At the SCAN level, Se4SrY2 (P2/m, monoclinic) shows a volume of the unit cell (7 atoms) of 212.1 Å³.

At the MACE-MPA-0 (machine-learned potential) level, Ni7Pd5 (C2/m, monoclinic) shows a volume of the unit cell of 310.9 Å³, a number of formula units Z of 2 and a volume per atom of 12.96 Å³.

According to HSEsol, Ca4O32TcV8Zr3 (Fmm2, orthorhombic) has a unit cell volume (Z = 4) of 2342 Å³ and a volume per atom of 12.20 Å³.

According to r2SCAN, AgGa2Zn5 (I4/mmm, tetragonal) has a cell volume (Z = 2) of 246.4 Å³.

At the r²SCAN+D3(BJ) level, gamma′-gallium(II) selenide (R-3m, rhombohedral) shows a volume of the conventional unit cell (hexagonal axes) of 294.9 Å³ and a number of formula units Z of 6.

According to r2SCAN, C4HfNbV2 (P2/m, monoclinic) has a unit-cell volume (Z = 1) of 82.92 Å³.

At the PET-MAD-S 1.6 (machine-learned potential) level, Cd2Cu3MgY3 (Amm2, orthorhombic) shows a cell volume V (18 atoms) of 375.3 Å³.

At the PBE level, strontium nitride fluoride (R-3m, rhombohedral) shows a unit cell volume (hexagonal axes, 12 atoms) of 233.7 Å³ and a volume per atom of 19.47 Å³.